Calculated properties

Within r2SCAN+rVV10, Rb3LaP2S8 (P21) is found to have an E_above_hull of 0.0 meV per atom, an atomisation energy per atom of 4.05 eV/atom and a crystallographic density D_x of 3.13 g/cm³. Zn₂CoBr₆ (Ibam, no. 72) was studied in r2SCAN+U+rVV10, where its E_above_hull equals 38 meV per atom and its crystallographic density D_x equals 4.09 g/cm³.